Calculated properties

* rhombohedral SiP₂Se₆ (space group R3, no. 146): r2SCAN+rVV10 E above hull 12 meV atom⁻¹, atomization energy per atom 3.32 eV per atom, theoretical density 4.28 g/cm³
* tetragonal CaScMgPt₂ (space group I4̄m2, no. 119): r2SCAN electric field gradient V_zz at Ca 2.15 ×10²¹ V/m², quadrupole asymmetry parameter for calcium 0.00, magnitude of the Ca quadrupole coupling constant 2.12 MHz, highest ν_NQR(Ca) 0.455 MHz, electric field gradient V_zz at Sc 1.49 ×10²¹ V/m², quadrupole asymmetry parameter for scandium 0.00
* tetragonal Pb₃SnS₄ (space group P4/mmm, no. 123), P4/mmm site ordering: r2SCAN theoretical density 6.883 g/cm³, average nearest-neighbor distance ⟨d_NN⟩ 2.947 Å
* rhombohedral Cu₄GeP₁₀ (space group R3m, no. 160): r2SCAN shear modulus μ 55.5 GPa, elastic modulus (E) 125 GPa, Poisson's coefficient ν 0.13, theoretical density 3.91 g/cm³, bulk modulus (K) 56.6 GPa, Ranganathan–Ostoja-Starzewski anisotropy index 0.50
* Sr2ZnRhO6 (space group P21/c): r2SCAN E above hull 0.0 meV atom⁻¹, atomization energy per atom 4.66 eV per atom, theoretical density 5.96 g/cm³
* V2AlC (space group R3m): PBEsol density of states N(E) averaged over approximately E_F ± 0.2 eV 0.534 states/eV per atom, mean magnitude of the group velocity on the Fermi surface 3.190 10⁵ m/s, energy difference ΔE with respect to the P63/mmc phase 11.91 meV atom⁻¹
* TbNi4Si (space group Cmmm): r2SCAN elastic stiffness constant C11 258 GPa, elastic stiffness constant C12 104 GPa, elastic stiffness constant C13 115 GPa, elastic stiffness constant C22 284 GPa, elastic stiffness constant C23 119 GPa, elastic stiffness constant C33 321 GPa
* trigonal Hg₅PbS₃Se₃ (space group P3m1, no. 156): r2SCAN (remark: doubtful) ΔE_f -0.2 eV per atom
* tetragonal MoNi₆Au (space group P4/mmm, no. 123): r2SCAN density of electronic states at ε_F 0.45 per eV per atom
* monoclinic BaCaLaF₇ (space group P2₁/c, no. 14), NSP calculation: r2SCAN+U ΔE_f -4.3 eV per atom
* rhombohedral Cs₂LiErBr₆ (space group R3̄m, no. 166): r2SCAN+rVV10 volume 33 Å³ per atom
* ZnMnO3 (space group R-3): r2SCAN+U elastic stiffness constant C11 351 GPa, elastic stiffness constant C12 147 GPa, elastic stiffness constant C13 120 GPa, elastic stiffness constant C33 272 GPa, elastic stiffness constant C44 36.2 GPa, elastic stiffness constant C14 18.3 GPa
* tetragonal ScFeCoSi₂ (space group I4̄m2, no. 119): HSE06 calculated E_g 0.0 eV
* orthorhombic Sr₂SnS₄ (space group Ama2, no. 40), Sr vacancy defect (Vac_Sr), 4b position, fractional coordinates 0.25, 0.19, 0.46, optimal growth conditions for forming the defect: r2SCAN+rVV10 with HSE06 band edges (remark: further charges may be stable) defect formation enthalpy with the Fermi energy at midgap 1.01 eV
* cubic Rb₂TbNpO₆ (space group Fm3̄m, no. 225): r2SCAN (remark: 4f levels left out) E above hull 22 meV atom⁻¹, theoretical density 6.88 g/cm³
* 211 MAX phase Nb₂AlC, Bi at the Nb position (Bi_Nb), 1 out of 16: r2SCAN unit cell dimension a 3.124 Å, cell parameter along the c axis 14.18 Å, mean dopant-site bond length (CN = 3) 2.724 Å, per-atom volume change ΔV/V_0 2.890 %
* cubic YCo₄Zn (space group F4̄3m, no. 216): r2SCAN orbital-resolved DOS at E_F for Y 4d (eV⁻¹ per Y atom) 0.53, orbital-resolved DOS at E_F for Co 3d (eV⁻¹ per Co atom) 1.19, orbital-resolved DOS at E_F for Zn 3d (eV⁻¹ per Zn atom) 0.010
* monoclinic Y₆Sb₂AsSe₃ (space group C2/m, no. 12): r2SCAN+rVV10 compression modulus 76 GPa
* orthorhombic Sc₂Zn₂In (space group Cmmm, no. 65): r2SCAN interband ε_2 at 0.5 eV 60, interband ε_2 at 0.75 eV 26, interband ε_2 at 1 eV 16, interband ε_2 at 1.25 eV 16, interband ε_2 at 1.5 eV 16, interband ε_2 at 2 eV 14
* orthorhombic RbAuUSe₃ (space group Cmcm, no. 63), gold 4f core state, reference: gold, in space group 225: r2SCAN binding energy below the Fermi energy 83.96 eV, XPS chemical shift -0.04 eV, initial-state contribution to the core-level shift -0.15 eV, final-state contribution to the core-level shift 0.11 eV
* BaCdLa2O5 (space group Immm), on the lattice of BaMgLa2O5: r2SCAN min. optical phonon freq. at Γ (imag. as negative) -210.1 cm^-1, relative permittivity ε_r (electronic contribution, averaged over directions) 4.448, directionally averaged long-wavelength refractive index 2.109
* orthorhombic Sc₂AgZn (space group Cmcm, no. 63): r2SCAN shear modulus μ 36.9 GPa, elastic modulus (E) 96.7 GPa, Poisson's coefficient ν 0.31, theoretical density 5.68 g/cm³, bulk modulus (K) 84.8 GPa, Ranganathan–Ostoja-Starzewski anisotropy index 1.0
* WMoP2As2 (space group Cm): PET-OMat-S (machine-learned potential) ΔE_f -0.3 eV per atom
* SnCd3SeTe3 (space group Amm2): HSE06 calculated min. direct gap 1.448 eV
* melt-quenched amorphous Si₀.₅₇Al₀.₃₂B₀.₁₁O₁.₇₈₅: r2SCAN+rVV10 (remark: a learned potential made the glass) density (d) 2.328 g/cm³, elastic modulus (E) 67.073 GPa, mean cationic coordination number ⟨CN⟩ 3.968, average bond length 1.651 Å, energy of formation ΔE_f -2.950 eV per atom
* tetragonal Ca₄Ti₃O₁₀ (space group I4/mmm, no. 139): HSE06 volume 12 Å³ per atom
* wurtzite GaP (space group P6₃mc, no. 186), S at the P position (S_P): r2SCAN with HSE06 band edges (remark: further charges may be stable) transition level (−1/+1) above E_v 2.11 eV, transition level (−1/+1) below E_c 0.05 eV
* NaYRuH6 (space group F-43m), Zr on Y's site: r2SCAN with HSE06 band edges full width at half maximum of the emission band at 300 K for hole capture at charge 0 0.42 eV
* hexagonal InGaO₃, O vacancy defect (Vac_O), Wyckoff 4f, x = 1/3, y = 2/3, z = 0.09, chemical potentials most favourable to this defect: r2SCAN with HSE06 band edges defect formation enthalpy with the Fermi energy at midgap -1.16 eV
* SrBeSi (space group P63/mmc): r2SCAN+rVV10 magnetic moment per atom 0.0 μB/atom
* Ba2SrLa5Ir2Ga10 (space group R-3m): r2SCAN+rVV10 shear modulus μ 17 GPa, elastic modulus (E) 45 GPa
* cubic Ga₄As₃P (space group P4̄3m, no. 215): r2SCAN+rVV10 compression modulus 79 GPa